Calculated properties

r2SCAN+rVV10 run on (001) VO(AsO4)·3H2O surface (P-4, no. 81) finished: surface ionisation potential from a semi-local functional = 8.03 eV, surface electron affinity at the semilocal level = 5.52 eV
r2SCAN meta-GGA run on wurtzite AlN (P63mc), (10-10) surface finished: surface ionisation potential from a semi-local functional = 6.19 eV, surface electron affinity at the semilocal level = 1.31 eV; vs measured: AlN (P63mc): surface ionisation energy 9.5 eV (air-exposed epitaxial film, unchanged after sputter and anneal, synchrotron ARUPS), surface electron affinity 1.9 eV